Calculated properties

r2SCAN gives rhombohedral Cr3C2 [R-3c] a ΔE_hull of 51 meV atom⁻¹, a cohesive energy of 5.09 eV atom⁻¹, a D(E_F) of 0.57 per eV per atom, a bare linear specific-heat coefficient γ_b of 6.70 mJ/(mol K²) and a calculated density of 6.11 g/cm³. As measured, Cr3C2 (Pnma) has a cohesive energy of 5.59 eV per atom (from measured formation heat and elemental cohesive energies). As measured, Cr3C2 (orthorhombic, Pnma) has a density of 6.68 g/cm³ (theoretical density).

r2SCAN gives hexagonal Na6CoSe4 [P63mc] a C_V,m at 50 K of 100 J/(mol K), a C_V,m at 100 K of 196 J/(mol K), a C_V,m at 200 K of 250 J/(mol K), a C_V,m at 298 K of 263 J/(mol K), a C_V,m at 600 K of 272 J/(mol K) and a C_V,m at 1000 K of 273 J/(mol K).

r2SCAN predicts that orthorhombic Ca2Rh2Cu [Immm] has a ΔE_hull of 32 meV atom⁻¹, a cohesive energy of 4.13 eV atom⁻¹, a D(E_F) of 0.49 per eV per atom, a bare linear specific-heat coefficient γ_b of 5.75 mJ/(mol K²) and a calculated density of 5.86 g/cm³.

r2SCAN gives orthorhombic Na3Cu4S4 [Pbam] a ΔE_hull of 0.0 meV atom⁻¹, a cohesive energy of 3.54 eV atom⁻¹, a D(E_F) of 0.29 per eV per atom, a bare linear specific-heat coefficient γ_b of 7.6 mJ/(mol K²) and a calculated density of 3.88 g/cm³.

r2SCAN gives rhombohedral Hg [R-3m] a ΔE_hull of 6 meV atom⁻¹, a cohesive energy of 0.46 eV atom⁻¹, a D(E_F) of 0.30 per eV per atom, a bare linear specific-heat coefficient γ_b of 0.70 mJ/(mol K²), a calculated density of 12.34 g/cm³ and a spin-orbit-corrected formation energy per atom of -0.001 eV atom⁻¹. As measured, it has a cohesive energy of 0.65 eV per atom (solid, heat of sublimation to atoms), a Sommerfeld coefficient of 1.86 mJ/(mol K²) (solid) and a density of 14.19 g/cm³ (solid, frozen solid).

PET-MAD, harmonic, on a structure that the potential relaxed and DFT didn't predicts that tetragonal BaTiP2 [P4/nmm] has an edge ratio ν_high/ν_low of the lowest-lying vibrational band gap predicted by an ML potential (1 for a gapless spectrum) of 1.04, a zero-point energy from a machine-learned potential of 37.5 meV atom⁻¹ and a S_vib (298 K, MLIP) of 126.8 J/(mol K).

r2SCAN gives tetragonal La2Ag3ZnAl4 [P-4m2] a ΔE_hull of 26 meV atom⁻¹, a cohesive energy of 3.63 eV atom⁻¹, a D(E_F) of 0.50 per eV per atom, a bare linear specific-heat coefficient γ_b of 11.8 mJ/(mol K²) and a calculated density of 6.11 g/cm³.

r2SCAN predicts that alpha-Cu2As2O7 has a vib. entropy (50 K) of 21 J/(mol K), a vib. entropy (100 K) of 66 J/(mol K), a vib. entropy (200 K) of 155 J/(mol K), a vib. entropy (298 K) of 229 J/(mol K), a vib. entropy (600 K) of 388 J/(mol K) and a vib. entropy (1000 K) of 519 J/(mol K).

r2SCAN predicts that Ni2GeSe3 [Cc] has a ΔE_hull of 137 meV atom⁻¹, a cohesive energy of 3.67 eV atom⁻¹, a D(E_F) of 0.67 per eV per atom, a bare linear specific-heat coefficient γ_b of 9.54 mJ/(mol K²) and a calculated density of 5.82 g/cm³.

r2SCAN predicts that Zr4CuInC2 [P-6m2] has a ΔE_hull of 98 meV atom⁻¹, a cohesive energy of 6.17 eV atom⁻¹, a D(E_F) of 0.60 per eV per atom, a bare linear specific-heat coefficient γ_b of 11.36 mJ/(mol K²) and a calculated density of 6.87 g/cm³.

PBEsol+DMFT predicts that hexagonal LaNiGe [P-6m2] (remark: doubtful: the k-mesh, or the interpolation on it, may be too coarse) has a coefficient of the T-linear term in the electronic heat capacity of 6.537 mJ/(mol K²).

r2SCAN+rVV10, harmonic, at constant volume predicts that monoclinic TaSb2 [C2/m] (element: Sb) has a C_V(298 K) from r2SCAN harmonic phonons of 71.7 J/(mol K).

r2SCAN+rVV10 gives monoclinic GaSe [C2/m] a vib. entropy (50 K) of 9.2 J/(mol K), a vib. entropy (100 K) of 25.8 J/(mol K), a vib. entropy (200 K) of 52.6 J/(mol K), a vib. entropy (298 K) of 70.8 J/(mol K), a vib. entropy (600 K) of 104.6 J/(mol K) and a vib. entropy (1000 K) of 129.8 J/(mol K). In experiments on GaSe (phase not stated), the standard entropy is 16.8 cal/(mol K) (298 K).

r2SCAN gives trigonal Hf4Ir2Cu3 [P-3m1] a ΔE_hull of 105 meV atom⁻¹, a cohesive energy of 6.20 eV atom⁻¹, a D(E_F) of 0.53 per eV per atom, a bare linear specific-heat coefficient γ_b of 11.16 mJ/(mol K²), a calculated density of 14.01 g/cm³ and a spin-orbit-corrected formation energy per atom of -0.497 eV atom⁻¹.

r2SCAN+U gives double perovskite La2CoPtO6 a C_V,m at 50 K of 38 J/(mol K), a C_V,m at 100 K of 95 J/(mol K), a C_V,m at 200 K of 168 J/(mol K), a C_V,m at 298 K of 203 J/(mol K), a C_V,m at 600 K of 236 J/(mol K) and a C_V,m at 1000 K of 244 J/(mol K).

r2SCAN predicts that monoclinic Hf3Pd2Si4 [C2/m] has a ΔE_hull of 91 meV atom⁻¹, a cohesive energy of 5.86 eV atom⁻¹, a D(E_F) of 0.35 per eV per atom, a bare linear specific-heat coefficient γ_b of 7.47 mJ/(mol K²), a calculated density of 9.80 g/cm³ and a spin-orbit-corrected formation energy per atom of -0.750 eV atom⁻¹.

r2SCAN+rVV10 predicts that orthorhombic La2AgAlTe5 [Cmc21] has a C_V,m at 50 K of 120.6 J/(mol K), a C_V,m at 100 K of 179.1 J/(mol K), a C_V,m at 200 K of 209.7 J/(mol K), a C_V,m at 298 K of 216.9 J/(mol K), a C_V,m at 600 K of 222.3 J/(mol K) and a C_V,m at 1000 K of 224.1 J/(mol K).

r2SCAN gives cubic Ca3Ir4Sn13 [Pm-3n] a ΔE_hull of 0.0 meV atom⁻¹, a cohesive energy of 4.30 eV atom⁻¹, a D(E_F) of 0.49 per eV per atom, a bare linear specific-heat coefficient γ_b of 23.0 mJ/(mol K²), a calculated density of 8.68 g/cm³ and a spin-orbit-corrected formation energy per atom of -0.430 eV atom⁻¹.

r2SCAN+U gives wolframite-type MnMoO4 a vib. entropy (50 K) of 6.0 J/(mol K), a vib. entropy (100 K) of 25.8 J/(mol K), a vib. entropy (200 K) of 72.6 J/(mol K), a vib. entropy (298 K) of 113.4 J/(mol K), a vib. entropy (600 K) of 201.6 J/(mol K) and a vib. entropy (1000 K) of 274.2 J/(mol K). In experiments on MnMoO4 (monoclinic, C2/m), the standard entropy is 136 J/(mol K) (298 K).

r2SCAN predicts that rhombohedral Nb2Ru3Ge2 [R3m] has a vib. entropy (50 K) of 10.5 J/(mol K), a vib. entropy (100 K) of 54.6 J/(mol K), a vib. entropy (200 K) of 142.8 J/(mol K), a vib. entropy (298 K) of 205.1 J/(mol K), a vib. entropy (600 K) of 322.7 J/(mol K) and a vib. entropy (1000 K) of 410.9 J/(mol K).

r2SCAN, quasi-harmonic to first order, at constant pressure, with the electrons' part, if any predicts that Hf2GeSb3 [P-4m2] has a r2SCAN isobaric heat capacity at 300 K of 148.8 J/(mol K).

r2SCAN, quasi-harmonic to first order, at constant pressure, with the electrons' part, if any predicts that fcc Ir has a r2SCAN isobaric heat capacity at 300 K of 24.9 J/(mol K). When it is measured, the heat capacity is 24.9 J/(mol K) (300 K).

PBEsol+DMFT gives BaMn3As3 [P63/m] a coefficient of the T-linear term in the electronic heat capacity of 55.405 mJ/(mol K²).

r2SCAN+rVV10 gives monoclinic SnO2Se2Cl8 [C2/c] a vib. entropy (50 K) of 81 J/(mol K), a vib. entropy (100 K) of 186 J/(mol K), a vib. entropy (200 K) of 343 J/(mol K), a vib. entropy (298 K) of 452 J/(mol K), a vib. entropy (600 K) of 664 J/(mol K) and a vib. entropy (1000 K) of 826 J/(mol K).

r2SCAN+U gives rhombohedral CaPd3V4O12 [R-3] a ΔE_hull of 112 meV atom⁻¹, a D(E_F) of 0.07 per eV per atom, a bare linear specific-heat coefficient γ_b of 3.2 mJ/(mol K²) and a calculated density of 6.15 g/cm³.

r2SCAN gives rhombohedral Al2B4N5P [R3] a lowest ω_opt(Γ) (< 0 if imaginary) of 252.1 cm-1, a linear CTE α_avg (300 K) of 3.322 ppm/K, a Grüneisen parameter at 300 K of 0.862, a Cp (300 K) of 157.2 J/(mol K) and a S_298.15 of 93.71 J/(mol K).

r2SCAN predicts that LaMg4In2 [P42/mnm] has a ΔE_hull of 21 meV atom⁻¹, a cohesive energy of 2.53 eV atom⁻¹, a D(E_F) of 0.56 per eV per atom, a bare linear specific-heat coefficient γ_b of 9.24 mJ/(mol K²) and a calculated density of 4.35 g/cm³.

r2SCAN predicts that Au4GaGe [P2/m] has a ΔE_hull of 88 meV atom⁻¹, a cohesive energy of 3.39 eV atom⁻¹, a D(E_F) of 0.30 per eV per atom, a bare linear specific-heat coefficient γ_b of 4.20 mJ/(mol K²), a calculated density of 14.27 g/cm³ and a spin-orbit-corrected formation energy per atom of 0.008 eV atom⁻¹.

r2SCAN predicts that orthorhombic Sc9Se2 [Cmc21] has a ΔE_hull of 45 meV atom⁻¹, a cohesive energy of 4.38 eV atom⁻¹, a D(E_F) of 0.70 per eV per atom, a bare linear specific-heat coefficient γ_b of 18.3 mJ/(mol K²) and a calculated density of 3.83 g/cm³.

a learned potential, harmonic, at constant volume, without any electrons' part, on a structure that the potential relaxed and DFT didn't gives cubic ScPt3 [Pm-3m] (element: Sc) a harmonic phonon heat capacity at 298 K calculated with a machine-learned potential of 94.4 J/(mol K).

r2SCAN+rVV10 gives amorphous In52Sn28Zn20 oxide (remark: a learned potential made the glass) a vibrational entropy S_vib at 300 K of 2.62 k_B per atom and a ZPE of 62.2 meV atom⁻¹.

r2SCAN predicts that tetragonal Ta2Ru3In [P4/mmm] has a ΔE_hull of 33 meV atom⁻¹, a cohesive energy of 6.60 eV atom⁻¹, a D(E_F) of 0.49 per eV per atom, a bare linear specific-heat coefficient γ_b of 6.96 mJ/(mol K²), a calculated density of 13.51 g/cm³ and a spin-orbit-corrected formation energy per atom of -0.405 eV atom⁻¹.